{"compound": "tetragonal TaInO4", "space_group": "P-4m2", "method": "MACE-MPA-0 (machine-learned potential)", "cell volume (6 atoms) [Å³]": 69.53, "volume per atom [Å³]": 11.59}
{"compound": "rhombohedral CdPb4STe4", "space_group": "R3m", "method": "PET-OMat-S (machine-learned potential)", "cell volume (hexagonal axes) [Å³]": 968.6, "number of atoms in the cell": 30}
{"compound": "trigonal Y3CaSi8CN13", "space_group": "P3", "method": "r²SCAN", "cell volume [Å³]": 302.4, "number of formula units Z": 1}
{"compound": "Au2PbSb", "space_group": "P4/mmm", "method": "PBEsol+D3(BJ)", "cell volume [Å³]": 90.84, "number of formula units Z": 1}